Formula, Symmetry, Case, Theory, Remark, Result
Ca₂NiCoN₂, "P4₂/mnm, no. 136", -, r²SCAN, -, Bader volume averaged over Ca sites 12.6 Å³; Bader volume averaged over Ni sites 17.6 Å³; Bader volume averaged over Co sites 18.0 Å³; Bader volume averaged over N sites 13.8 Å³
HfMoN, P4/nmm, -, r²SCAN, -, bulk modulus K 268 GPa
TiN (100) (Fm3̄m)/Nb₃B₂ (100) (P4/mbm), -, -, r2SCAN+rVV10, -, interface separation energy 2.26 J/m2; smallest cross-interface atomic separation 2.23 Å; contact potential across the interface -1.08 eV
Sc4CN, C2/m, "(010) surface, 6.5 Å film", GGA-PBEsol, -, work function φ 3.06 eV
C3H8INO2, P21/c, -, r2SCAN+rVV10, -, Bader volume averaged over C sites 7.5 Å³; Bader volume averaged over H sites 4.8 Å³; Bader volume averaged over O sites 17.2 Å³; Bader volume averaged over N sites 12.7 Å³; Bader volume averaged over I sites 56.2 Å³
AlMoF₆, "Fm3̄m, no. 225", -, r2SCAN+U, -, distance between the nearest aluminum and fluorine atoms 1.80 Å; distance between the nearest molybdenum and fluorine atoms 2.06 Å
CsK₂Sc(PO₄)₂, "P3̄m1, no. 164", at 300 K, r²SCAN, -, cutoff frequency for 50% of the phonon heat transport 88 cm-1; cutoff frequency for 90% of the phonon heat transport 346 cm-1
ZrF4, P21/c, -, HSE, -, calculated direct gap E_g^dir 7.88 eV; calculated band gap with SOC 7.84 eV
Sc₅InGaN₇, "R3m, no. 160", -, r²SCAN, -, m_e* 0.47 m_e
SnGaInOx glass (Sn:Ga:In = 58:35:7), -, -, r2SCAN+rVV10, a learned potential made the glass, density 6.19 g/cc
Tl₂PrBiS₄, "P2/m, no. 10", -, r2SCAN+rVV10, -, m* of holes at 6° from the normal to (001) 0.30 m_e; m_h* along b 0.51 m_e; hole effective mass at 6° from the a axis 0.54 m_e
Y₄C₇, "P2₁/c, no. 14", "(001) facet, Y-terminated, with 2 C beneath, from the bulk band edges", r²SCAN, -, valence band maximum below the vacuum level 3.10 eV
Ag₂ZnSiTe₄, "I4̄, no. 82", -, strained cells' stresses (r2SCAN+rVV10), -, longitudinal modulus used as AMSET input 73 GPa
LiTa3O8, C2/c, "O vacancy, site 8f at 0.15 0.05 0.06", DD-RSH-CAM, further charges may be stable, (+2/+1) thermodynamic transition level above the valence band edge 4.72 eV; (+2/+1) thermodynamic transition level below the conduction band edge 1.36 eV; (+1/0) thermodynamic transition level above the valence band edge 4.78 eV; (+1/0) thermodynamic transition level below the conduction band edge 1.30 eV
ScInS₃, "I4₁/amd, no. 141", -, HSE, -, calculated direct gap E_g^dir 2.45 eV; calculated band gap with SOC 2.42 eV; density 3.63 g/cc; ΔE vs. competing phases 23 meV per atom
Ge₂Te₃, "R3̄m, no. 166", (011̄8) facet, r2SCAN+rVV10, -, work function φ 4.95 eV